Simulation summary

Calculations on V2O3F4 [C2/c] with r2SCAN+U yield a cell volume (Z = 4) of 452.5 Å³ and a volume per atom of 12.57 Å³.

Calculations on ordered Rb₀.₅Li₀.₅I [Cmcm, orthorhombic] with B3PW91 yield a cell volume (16 atoms) of 666.6 Å³ and a volume per atom of 41.66 Å³.